r2SCAN+U gives InVBr2F (space group P4/mmm) an energy separation to the next valence band of the same spin of 0.00 eV.